IrPtB (space group P21/m) by DFT-r2SCAN -> hull distance 77 meV atom⁻¹, cohesive energy E_c 6.54 eV atom⁻¹, DOS at the Fermi level 0.40 per eV per atom, bare Sommerfeld coefficient 2.85 mJ/(mol K²), mass density 17.29 g/cm^3, E_form (SOC) -0.186 eV atom⁻¹
LiNiNpS3 (space group P21/m) by DFT-r2SCAN -> hull distance 68 meV atom⁻¹, cohesive energy E_c 4.62 eV atom⁻¹, DOS at the Fermi level 0.37 per eV per atom, bare Sommerfeld coefficient 5.16 mJ/(mol K²), mass density 5.14 g/cm^3, E_form (SOC) -1.363 eV atom⁻¹
Ag3Mn2Br8 (space group C2/m) by r2SCAN+U+rVV10 -> hull distance 79 meV atom⁻¹, DOS at the Fermi level 0.48 per eV per atom, bare Sommerfeld coefficient 14.8 mJ/(mol K²), mass density 4.86 g/cm^3
Cu3Ga7Se12 (space group Cm) by DFT-r2SCAN -> hull distance 32 meV atom⁻¹, cohesive energy E_c 3.41 eV atom⁻¹, DOS at the Fermi level 0.018 per eV per atom, bare Sommerfeld coefficient 0.9 mJ/(mol K²), mass density 5.23 g/cm^3
VFePt2 (space group P4/mmm) by DFT-r2SCAN -> hull distance 11 meV atom⁻¹, cohesive energy E_c 5.71 eV atom⁻¹, DOS at the Fermi level 0.41 per eV per atom, bare Sommerfeld coefficient 3.88 mJ/(mol K²), mass density 14.6 g/cm^3, E_form (SOC) -0.527 eV atom⁻¹
Sr3Pt3Zn2 (space group Cmcm) by DFT-r2SCAN -> hull distance 31 meV atom⁻¹, cohesive energy E_c 3.96 eV atom⁻¹, DOS at the Fermi level 0.35 per eV per atom, bare Sommerfeld coefficient 6.56 mJ/(mol K²), mass density 8.79 g/cm^3, E_form (SOC) -0.744 eV atom⁻¹
Ba2La4Sb3O2 (space group I4/mmm) by r2SCAN+rVV10 -> hull distance 30 meV atom⁻¹, cohesive energy E_c 5.23 eV atom⁻¹, DOS at the Fermi level 0.35 per eV per atom, bare Sommerfeld coefficient 9.0 mJ/(mol K²), mass density 6.12 g/cm^3, E_form (SOC) -2.005 eV atom⁻¹
Hf2NiN (space group Cmcm) by DFT-r2SCAN -> hull distance 91 meV atom⁻¹, cohesive energy E_c 6.67 eV atom⁻¹, DOS at the Fermi level 0.52 per eV per atom, bare Sommerfeld coefficient 4.88 mJ/(mol K²), mass density 12.79 g/cm^3, E_form (SOC) -1.127 eV atom⁻¹